Within r²SCAN+rVV10, Sn3Sb4 (space group R-3m) is found to have a magnetic moment of 0.00 μB per formula unit.
Within r²SCAN, the nickel manganese iron oxide NiMn2FeO6 (space group R3) is found to have a total spin moment of 0.00 μB/formula unit.
the iron oxide Fe2O3 (space group R-3c) was studied in AM05 (remark: other calculations of this phase find no net moment), where its magnetic moment equals 2.00 μB per formula unit.
Within r²SCAN+rVV10, Mg2CdAsAt3 (space group Pmm2) is found to have a total magnetic moment per formula unit of 0.00 μB.
Within HSE06, the scandium iridium cobalt germanide ScIrCoGe (space group F-43m) (remark: another spin order may be lower) is found to have a net magnetisation per formula unit of 1.06 Bohr magnetons.
Within r²SCAN+rVV10, the cesium chromium titanium sulfide Cs2CrTiS4 (space group Fddd) is found to have a magnetic moment per formula unit of 4.0 μB.
Within optB86b-vdW, Te3I4Br4 (space group C2/m) is found to have a magnetic moment of 0.00 μB/formula unit.
MoB2O6 (space group P-1) was studied in r²SCAN, where its total spin moment equals 0.00 μB per formula unit.
CuMg2P2N5 (space group Cmc21) was studied in r²SCAN, where its net magnetic moment equals 0.00 μB per formula unit.
Within HSE06, Cs24Cr7O25(SeO3) (space group P1) (remark: the magnetic order is undecided) is found to have a net moment of 2.00 μB/formula unit.
TaRh31 (space group Pm-3m) was studied in r²SCAN, where its total magnetic moment per formula unit equals 0.00 μB.
the lithium cobalt tin oxide Li2CoSnO4 (space group P2/m) was studied in HSE06, where its magnetic moment equals 0.00 μB/formula unit.